r2SCAN run on La5YSn3 (space group P63/mcm) finished: hull distance = 59 meV atom⁻¹, cohesive energy Ec = 4.42 eV per atom, density of states at the Fermi energy = 0.67 per eV per atom, unrenormalised electronic heat capacity coefficient = 14.31 mJ/(mol K²), crystal density = 6.58 g/cm^3, formation enthalpy with spin-orbit coupling = -0.697 eV per atom
r2SCAN run on La₃MgPd₈ (space group R3m) finished: hull distance = 53 meV atom⁻¹, cohesive energy Ec = 4.63 eV per atom, density of states at the Fermi energy = 0.37 per eV per atom, unrenormalised electronic heat capacity coefficient = 10.4 mJ/(mol K²), crystal density = 9.24 g/cm^3
r2SCAN run on BaCoAl6 (space group P4/mmm) finished: hull distance = 175 meV atom⁻¹, cohesive energy Ec = 3.75 eV per atom, density of states at the Fermi energy = 0.44 per eV per atom, unrenormalised electronic heat capacity coefficient = 8.32 mJ/(mol K²), crystal density = 3.77 g/cm^3
r2SCAN run on Ti₃NiPd₃As₄ (space group Pm) finished: hull distance = 11 meV atom⁻¹, cohesive energy Ec = 4.60 eV per atom, density of states at the Fermi energy = 0.18 per eV per atom, unrenormalised electronic heat capacity coefficient = 4.6 mJ/(mol K²), crystal density = 7.66 g/cm^3